Computed values

Compound & Space group & Method & Remark & Result \\
\hline
Rb2Sb2Ni2O7 & P-3m1, No. 164 & DFT (r2SCAN) & - & total magnetic moment 0.00 μB/formula unit \\
L10 PtFe & P4/mmm & DFT (PBE) & - & M_tot 3.31 μB per formula unit \\
rock-salt NbC & Fm-3m & DFT (PBEsol) & - & total spin moment 0.00 μB per formula unit \\
RbInTeSe & Imm2 & r2SCAN+rVV10 & - & M_tot 0.00 μB per formula unit \\
lanthanum dialuminide (LaAl2) & P6/mmm, No. 191 & DFT (r2SCAN) & - & magnetic moment 0.00 μB/formula unit \\
NiMnFe2 & Fm-3m, No. 225 & WC & another spin order may be lower & magnetic moment per formula unit 8.15 μB \\
Cr3GaP & Pm-3m & DFT (PBEsol) & another spin order may be lower & magnetic moment 6.09 μB/formula unit \\
MnNi3O4 & Pm-3m, No. 221 & r2SCAN+U & - & net moment 0.00 μB/formula unit \\